First-principles data

We ran r2SCAN+U on Sn2Fe6Ca3O16 [Pm, monoclinic] and found that its K_0 is 155 GPa.

We ran r2SCAN on half-Heusler RuNbSb (at 300 K) and found that its cubic anharmonic force as a percentage of the harmonic force at classical thermal displacements is 12, its percentage contribution of four-phonon processes to the scattering of heat-carrying phonons is 4 and its off-diagonal contribution to lattice thermal conductivity in percent is 0.00.

We ran r2SCAN+U on Sr2CoSe3O9 [P-1, triclinic] and found that its electron effective mass m* is 35.00 m_e.

We ran r2SCAN+U on WTiCrO6 [P4_2nm, tetragonal] and found that its u_rms of O along c at 298 K is 0.064 angstrom and its u_rms,⊥c(O, 298 K) is 0.071 angstrom.

When Ca3P4 [Fdd2, orthorhombic] is calculated with r2SCAN, the K_0 is 53 GPa.

We ran HSE06 + SOC on mobile electrons in InO [I4/mmm, tetragonal] and found that its S at carrier concentration 1e+18 cm⁻³ and T = 600 K is -374 μV K⁻¹, its S at carrier concentration 1e+19 cm⁻³ and T = 600 K is -187 μV K⁻¹ and its S at carrier concentration 1e+20 cm⁻³ and T = 600 K is -58 μV K⁻¹.

When La4As2TeS [Imma, orthorhombic] is calculated with r2SCAN+rVV10, the optical dielectric constant (real part, 633 nm) is 6.3 and the imaginary relative permittivity (2nk) at 633 nm is 1.5.

When MgLa2SiO6 [R-3, rhombohedral] is calculated with r2SCAN, the formation energy from the elements is -3.4 eV/atom.

We ran r2SCAN+rVV10 on AgLaSrTeSe2 [Cmcm, orthorhombic] and found that its barycentre of the filled part of the Te 5s band referenced to the valence band edge E_v is -10.59 eV, its 5p orbital population per Te atom (occupied states) is 4.9, its barycentre of the filled part of the Te 5p band referenced to the valence band edge E_v is -2.01 eV, its 4p orbital population per Se atom (occupied states) is 4.9 and its barycentre of the filled part of the Se 4p band referenced to the valence band edge E_v is -2.06 eV.

We ran r2SCAN+U on CeTl3Br6 [P2_1/c, monoclinic] and found that its formation energy from the elements is -1.5 eV/atom.

When a native S interstitial (S_i) in TaAgS3 [Cmcm, orthorhombic] (in the growth that favours it most) is calculated with r2SCAN with HSE06 band edges (remark: further charges may be stable), the defect formation energy E^f for a mid-gap Fermi level is 1.59 eV.

We ran LDA on AlIn3Te6 [R3, rhombohedral] and found that its formation energy from the elements is -0.3 eV/atom.

When In4PtNiSr2 [Amm2, orthorhombic] is calculated with r2SCAN, the intraband plasma frequency is 3.81 eV, the rms Fermi velocity ⟨v_F²⟩^(1/2) is 5.67 ×10⁵ m/s, the product of resistivity and mean free path is 20.7 ×10⁻¹⁶ Ω m², the plasma frequency along the direction where it is lowest is 3.24 eV, the largest intraband plasma frequency is 4.08 eV and the ρ × λ (best axis) is 18.3 ×10⁻¹⁶ Ω m².

When C substituting for N (C_N) in TiMg4N4 [P-1, triclinic] (site 2i at 0.49 0.81 0.89) is calculated with r2SCAN with HSE06 band edges, the PL FWHM (300 K, electron capture, initial charge 0) is 0.49 eV.

We ran r2SCAN+rVV10 with HSE06 band edges on Zn2P2S6 [C2/m, monoclinic] and found that its p-type pinning energy E_pin(p) − E_VBM is 0.37 eV and its n-type doping limit (E_CBM − E_F) is 1.63 eV.

When Nb5SrO13 [Pbcm, orthorhombic] is calculated with r2SCAN, the magnetization M is 0.1 μB per atom.

When VCa5N5 [Pbcm, orthorhombic] (at 300 K) is calculated with r2SCAN, the κ_L is 4.3 W m⁻¹ K⁻¹, the monoisotopic lattice thermal conductivity is 4.4 W m⁻¹ K⁻¹, the lattice thermal conductivity at a grain size of 100 nm is 3.2 W m⁻¹ K⁻¹, the lattice thermal diffusivity α_L is 2.0 mm²/s, the volumetric heat capacity at constant volume is 2.16 MJ/(m³ K) and the anharmonic phonon line width in % of frequency (heat-capacity-weighted average) is 2.1.

We ran r2SCAN on Sn8RhLa2 [P4/mmm, tetragonal] and found that its ρλ along the worst axis is 33.5 ×10⁻¹⁶ Ω m².

We ran r2SCAN on the 99Ru Mössbauer spectrum of Ta3Ru2Rh [P4/mmm] and found that its Ru Mössbauer isomer shift with respect to ruthenium metal is 0.04 mm/s, its Ru quadrupole interaction eQV_zz is 0.07 mm/s, its main component V_zz of the EFG tensor at Ru is 0.88 ×10²¹ V/m² and its asymmetry parameter η of the Ru EFG tensor is 0.00.

When a neutral Zn vacancy (site 1 of 3) in CdHg2Zn3Te6 [Cm] (36-atom cell) is calculated with r2SCAN, the mean radial displacement of the defect's first coordination shell (positive outward) is -0.117 angstrom and the largest displacement of a host atom is 0.197 angstrom.

When TaLaON2 [P1, triclinic] is calculated with r2SCAN, the magnetization M is 0.0 μB per atom.

We ran r2SCAN on NH4WO3 [P-4m2, tetragonal] and found that its minimum plasma frequency over polarization directions is 5.08 eV, its intermediate-to-maximum principal plasma frequency ratio is 0.95, its integrated solar absorptance A_sol of an optically flat surface is 30 %, its T_vis (daylight, 10 nm thick film) is 96 %, its Q_LSP (−ε′/ε″) at 633 nm is 6.56 and its optical reflectivity at a wavelength of 633 nm is 87 %.

We ran r2SCAN+rVV10 on CsNiPaTe3 [P21/m] and found that its magnetization M is 0.0 μB per atom.

When neutral interstitial B (B_i) in In7AuSr2 [P4mm, tetragonal] (30-atom cell, from the pure elements) is calculated with PET-MAD-S 1.6 (machine-learned potential), the E_f is 2.8 eV.

When AlGa4Co5 [P4/mmm, tetragonal] is calculated with r2SCAN, the main component V_zz of the EFG tensor at Al is 0.58 ×10²¹ V/m², the asymmetry parameter η of the Al EFG tensor is 0.00, the magnitude of the Al quadrupole coupling constant is 2.04 MHz and the position of the highest-frequency peak in the aluminum NQR spectrum is 0.612 MHz.

When the (111) Al2Ti6C surface [Fm-3m, cubic] (4.7 Å film) is calculated with PBEsol, the magnetization M is 0.6 μB per atom.

When Ga2Fe5B2 [Cmce, orthorhombic] is calculated with r2SCAN, the magnetization M is 0.0 μB per atom.

We ran r2SCAN on Rh3ScB4 [P6_3/m, hexagonal] and found that its average Bader volume of Sc is 9.1 Å³, its average Bader volume of Rh is 14.9 Å³ and its average Bader volume of B is 7.6 Å³.

When a neutral Cu monovacancy (V_Cu) in wurtzite-stannite CdCu2GeSe4 is calculated with r2SCAN, the change in net magnetic moment per vacancy is 0.00 μB.

We ran HSE06 on the Te 3d5/2 core level of MgTe [F-43m, cubic] and found that its core-level binding energy referenced to the VBM is 568.35 eV.

When a randomly mixed alloy of Hf0.75Ti0.25Si2 [Cmcm, orthorhombic] is calculated with r2SCAN, the formation energy from the elements is -0.5 eV/atom.

When SnCu5 [R32, rhombohedral] is calculated with LDA, the average DOS within approximately ±0.4 eV of the Fermi level is 0.291 states/eV per atom.